Computed values

At the rev-vdW-DF2 level, Li2TiBr6 [P-31m] shows a cell volume of 226.7 Å³, a number of formula units Z of 1 and a volume per atom of 25.19 Å³.
At the HSE level, Ba$_6$MgCu [I4/mmm, no. 139] shows a conventional cell volume of 835.5 Å³ and a number of atoms in the cell of 16.
According to HSE, monazite-type lead selenate has a unit-cell volume of 370.0 Å³, a number of formula units Z of 4 and a volume per atom of 15.42 Å³.
According to r²SCAN+D3(BJ)-ATM, orthorhombic CaZrO3 [Pnma] has a conventional cell volume of 256.2 Å³ and a number of atoms in the cell of 20.
At the rMS-RPBEl level, TiIrPtNi [Pmmm, no. 47] shows a volume of the unit cell of 54.19 Å³ and a number of formula units Z of 1.
At the r²SCAN level, SrMgSn$_2$Se$_4$ [P2/m, no. 10] shows a cell volume V of 215.8 Å³, a number of formula units Z of 1 and a volume per atom of 26.98 Å³.
At the SevenNet-l3i5 (machine-learned potential) level, NiAgGaAl [F$\bar{4}$3m, no. 216] shows a unit-cell volume (16 atoms) of 229.1 Å³.
According to GGA-PBEsol, FeCo$_3$Rh$_4$As$_8$ [Cm, no. 8] has a volume of the unit cell (32 atoms) of 452.8 Å³ and a volume per atom of 14.15 Å³.
According to PET-OMat-S (machine-learned potential), CsRbSn$_2$Br$_6$ [P4/mmm, no. 123] has a unit-cell volume of 408.4 Å³, a number of formula units Z of 1 and a volume per atom of 40.84 Å³.
According to optB88-vdW, LaIr [R$\bar{3}$m, no. 166] has a unit cell volume (hexagonal axes, Z = 6) of 349.5 Å³ and a volume per atom of 29.12 Å³.
According to r²SCAN, Na$_6$ZnS$_4$ [P6$_3$mc, no. 186] has a volume of the unit cell of 469.9 Å³ and a number of atoms in the cell of 22.
At the GGA-PBE level, Li2BiNbO6 [R-3] shows a volume of the unit cell (hexagonal axes) of 358.5 Å³ and a number of formula units Z of 3.
According to r²SCAN, Ga2SiO5 [P21/m] has a volume of the unit cell of 337.0 Å³ and a number of atoms in the cell of 32.
At the GGA-PBEsol level, lithium metavanadate [C2/c, no. 15] shows a volume of the conventional unit cell (40 atoms) of 613.7 Å³.
According to r²SCAN+D3(BJ), BaCaSe2O6 [R-3] has a volume of the conventional unit cell (hexagonal axes) of 494.8 Å³ and a number of atoms in the cell of 30.
According to PET-MAD-S 1.6 (machine-learned potential), AlInGaBAs$_4$ [Pm, no. 6] has a cell volume (8 atoms) of 172.1 Å³.